According to r2SCAN+rVV10, melt-quenched amorphous La-Zr-O-N (cation ratio La:Zr = 60:40, N/(N+O) = 0.05) (remark: a learned potential made the glass) has a site-averaged La Born charge of 4.15 e, a site-averaged N Born charge of -3.12 e, a site-averaged O Born charge of -2.65 e and a site-averaged Zr Born charge of 4.85 e. At the r2SCAN+rVV10 level, melt-quenched amorphous Ge–As–Te–Se (12 at.% Ge, 15 at.% As, 10 at.% Te and 63 at.% Se) (remark: a learned potential made the glass) shows a site-averaged As Born charge of 1.74 e, a site-averaged Ge Born charge of 2.49 e, a site-averaged Se Born charge of -0.97 e and a site-averaged Te Born charge of 0.68 e. At the r2SCAN+rVV10 level, melt-quenched amorphous Si-B-O-N (cation ratio Si:B = 80:20, N/(N+O) = 0.4) (remark: a learned potential made the glass) shows a site-averaged B Born charge of 2.05 e, a site-averaged N Born charge of -2.10 e, a site-averaged O Born charge of -1.80 e and a site-averaged Si Born charge of 3.27 e. At the r2SCAN+rVV10 level, melt-quenched amorphous Ge–Sb–Te–Se (22 at.% Ge, 20 at.% Sb, 33 at.% Te and 25 at.% Se) (remark: a learned potential made the glass) shows a site-averaged Ge Born charge of 2.28 e, a site-averaged Sb Born charge of 3.22 e, a site-averaged Se Born charge of -2.22 e and a site-averaged Te Born charge of -1.81 e.